Simulation summary

compound & symmetry & theory & result \\
\hline
CdMg5Se6 & P3m1 & DFT-LDA & unit-cell volume 307.3 Å³; number of atoms in the cell 12 \\
silver(I) tricyanomethanide & Ima2 & r²SCAN+D3(BJ) & unit-cell volume 476.1 Å³; number of formula units Z 4; volume per atom 14.88 Å³ \\